Computed values

crystal & symmetry & case & theory & remark & result \\
\hline
ScNb3O9 & C2/c & - & r2SCAN, harmonic & - & lowest optical phonon at Γ (negative if imaginary) by r2SCAN 41 cm⁻¹; highest phonon at Γ without the LO shift by r2SCAN 980 cm⁻¹; lowest phonon among the waves that double the cell (negative if imaginary) by r2SCAN 24 cm⁻¹; most imaginary phonon (negative, or 0 if there is none) by r2SCAN 0 cm⁻¹; top of the phonon spectrum by r2SCAN 981 cm⁻¹; mean phonon frequency by r2SCAN 371 cm⁻¹ \\
I4/mmm Ba2SnO4(001)/F-43m InAs(110) & - & - & r2SCAN+rVV10 with HSE06 band edges & - & valence offset (film less substrate) -2.17 eV; conduction offset (film less substrate) 1.96 eV \\
rock-salt lithium hydride & - & - & r2SCAN0 & - & computed least direct gap 5.08 eV \\
UTe4Cl6 & C2/m & - & r2SCAN+rVV10 & - & mean Bader charge (U) 2.42 e; mean Bader charge (Te) 0.35 e; mean Bader charge (Cl) -0.64 e \\
NbNiAs & Pnma & holes & r2SCAN+SOC & The undoped crystal's own electrons and holes change the coefficient by 10 μV/K or more up to 10²¹ per cm³ at 300 K, up to 10²¹ at 600 K and up to 10²¹ at 900 K, and the second set's often at heavier doping and lower temperature too. Those values, of which some even have their sign reversed, hang on the overlap, and on giving electrons and holes the same relaxation time. r2SCAN can close a real gap. HSE06 gives these bands no gap & highest power factor over relaxation time (300 K) 9.8 ×10¹⁰ W/(m K² s); highest power factor over relaxation time (600 K) 15 ×10¹⁰ W/(m K² s); highest power factor over relaxation time (900 K) 7.0 ×10¹⁰ W/(m K² s) \\
Be2PN3 & Cmc21 & interstitial N & r2SCAN with HSE06 band edges & - & emission width at 300 K (electron capture at charge 0) 0.79 eV \\
TaPt3 & P21/m & - & DFT-r2SCAN & - & wavelength (dip in reflectance) 560 nm; reflectance (dip in reflectance) 51 % \\
PbCoPuO6 & P-31c & - & r2SCAN+U & - & volume 13.9 Å³ per atom \\
Y2MgGa3 & Fmmm & - & DFT-r2SCAN & - & permittivity at 633 nm (ε1) 5.5; permittivity at 633 nm (ε2) 22 \\
Sr3LaV3O12 & Cm & - & DFT-r2SCAN & - & nearest neighbours (V–O) 1.66 Å; nearest neighbours (La–O) 2.35 Å; nearest neighbours (Sr–O) 2.36 Å \\
Li2In2GeS6 & Cc & (110) surface plane & r2SCAN+rVV10 & - & surface energy 0.45 J/m² \\
P4mm BaTiO3(100) on Pm-3m SrTiO3(100) & - & - & r2SCAN+rVV10 & - & work of separation 2.75 J/m²; shortest distance across 2.02 Å \\
LiSiAsO5 & P-1 & - & DFT-r2SCAN & - & net moment 0.00 μB per atom \\
Cs2NaAs7 & P21/c & - & r2SCAN+rVV10 & - & energy above hull 0.0 meV/atom; cohesive energy 2.87 eV/atom; density 4.17 g/cm³ \\
Pt4Co4Ga & I4/mmm & - & DFT-HSE06 & - & volume 14.1 Å³ per atom \\
Ag3As2O7 & C2/c & - & DFT-r2SCAN & - & shear modulus 11 GPa; Young's modulus 30 GPa \\
non-crystalline O66.67Ge33.33 & - & point defect K_{i}, average over sites, Fermi level at the valence band maximum, chemical potential of K set to bcc metal & DFT-r2SCAN & the same calculation in HSE06 failed its lab check; a learned potential made the glass; only 3 of 6 sites gave a value & formation energy (charge 0) -1.70 eV \\
C12H10BrCuN6 & P-1 & - & r2SCAN+rVV10 & - & elastic constant (C11) 19.2 GPa; elastic constant (C12) 11.1 GPa; elastic constant (C13) 9.8 GPa; elastic constant (C22) 41.5 GPa; elastic constant (C23) 29.9 GPa; elastic constant (C33) 42.5 GPa \\
In2AsP(001)–Ti2AlC interface & - & - & r2SCAN with HSE06 band edges & this method failed a lab check: a barrier's change between two contacts on one III–V crystal; this method failed a lab check: a barrier's change between two nitrides or other such compounds on Si or Ge & electron barrier -0.251 eV; hole barrier 1.00 eV \\
CoPt & P4/nmm & at the lattice parameters of RuPt & PBEsol+DMFT & - & largest lasting moment of a d shell in the paramagnet 1.585 μB; largest instantaneous moment of a d shell 1.911 μB; mass enhancement of the quasiparticles 4.345 \\
Zn5CdTe6 & P31m & - & DFT-r2SCAN & - & lowest optical phonon at the zone centre (negative if imaginary) 39.31 cm⁻¹; mean electronic relative permittivity 7.622; long-wavelength refractive index (mean over directions) 2.761 \\
Au3ScO6 & P-1 & Cl on O's site, site 2i at 0.24 0.69 0.15, in equilibrium with the phases into which the crystal would decompose & r2SCAN with HSE06 band edges & - & formation energy with Fermi level in mid gap 2.57 eV \\
BaSrCdSb2 & Cmc21 & - & MACE-MPA-0 (machine-learned potential) & - & bulk modulus 30 GPa \\
HfNb2CrC4 & C2/m & - & DFT-r2SCAN & - & density of states within about 0.2 eV of the Fermi level 0.201 states/eV per atom; spin polarisation near the Fermi level -38.91 %; largest spin moment on one atom 2.379 μB \\